KMgAs [P63mc] / PET-OMat-S (machine-learned potential) / unit-cell volume (Z = 2) 201.5 Å³
trigonal Mo1 S2 Se2 W1 [P3m1] / optB88-vdW / cell volume V 119.9 Å³ / number of formula units Z 1 / volume per atom 19.98 Å³
orthorhombic Ca1 Ge1 Ni1 [Pnma] / r²SCAN / unit-cell volume 213.7 Å³ / number of atoms in the cell 12
Cd2Hg2SeTe3 [R3m] / Stillinger-Weber (force field) / unit cell volume (hexagonal axes, 24 atoms) 776.2 Å³